Simulation summary

Within r²SCAN, Ba4CaNb3O12 (No. 229) is found to have a density of 6.10 g/cm³.

Within r²SCAN, RhPtSb2 (Pnnm) is found to have a density of 11.26 g/cm³, an energy above competing phases of 8 meV/atom, a cohesive energy of 4.53 eV/atom and a states at Fermi level of 0.48 per eV per atom.

Within a learned potential, glassy Al0.59Si0.34La0.07O1.67 is found to have a density of 2.946 g/cm³, a number density of 76.507 atoms/nm³ and a mean coordination of the cations of 4.430.

α-NaFeO2-type SrHfN2 was studied in r²SCAN, where its density equals 8.56 g/cm³ and its cohesive energy equals 6.03 eV/atom.

Within r²SCAN, ordered AlP0.4Sb0.6 (No. 5) is found to have a density of 3.665 g/cm³, a mean distance to the nearest neighbour of 2.471 Å, a lattice constant a of 13.12 Å, a lattice constant b of 5.889 Å, a lattice constant c of 9.286 Å and a β of the conventional cell of 134.7 °.

Within r2SCAN+rVV10, YBi3 (Pmm2) is found to have a density of 9.06 g/cm³.

Zr2Ga (P63/mmc) was studied in r²SCAN, where its density equals 6.993 g/cm³, its mean distance to the nearest neighbour equals 2.846 Å, its lattice constant a equals 4.861 Å, its lattice constant c equals 5.853 Å and its mean distance from the Ga site to its 11 nearest neighbours equals 3.024 Å.

Within r2SCAN+rVV10, C3H6MnN4O4 (No. 29) is found to have a density of 2.18 g/cm³.

Ba7HfTi6O21 (No. 146) was studied in r²SCAN, where its density equals 6.33 g/cm³, its energy above competing phases equals 4 meV/atom and its cohesive energy equals 6.54 eV/atom.

Cu2Ga4O7 (C2/m) was studied in r2SCAN+U+rVV10, where its density equals 6.14 g/cm³ and its energy above competing phases equals 26 meV/atom.

Nd2PtSi3 (No. 180) was studied in r²SCAN, where its density equals 7.50 g/cm³, its energy above competing phases equals -77 meV/atom and its states at Fermi level equals 0.44 per eV per atom.

Within r²SCAN, Fe5Co (No. 164) is found to have a density of 8.11 g/cm³.